DFT results

r2SCAN shifted to the HSE06 gap run on barium selenate (BaSeO4) (space group I41/a, #88) finished: refractive index at 589 nm (E ⊥ c) = 1.76, real part of the refractive index for E ∥ c at 589 nm = 1.75
r2SCAN shifted to the HSE06 gap run on NaLuCr2O8 (space group I-4m2) finished: refractive index at 589 nm (E ⊥ c) = 2.20, real part of the refractive index for E ∥ c at 589 nm = 2.32
r2SCAN shifted to the HSE06 gap run on CsZnP3O9 (space group R3, #146) finished: refractive index at 589 nm (E ⊥ c) = 1.55, real part of the refractive index for E ∥ c at 589 nm = 1.54
r2SCAN+rVV10 shifted to the HSE06 gap run on Cs2AuHI6 (space group I4/mmm, #139) finished: refractive index at 589 nm (E ⊥ c) = 3.30, real part of the refractive index for E ∥ c at 589 nm = 2.32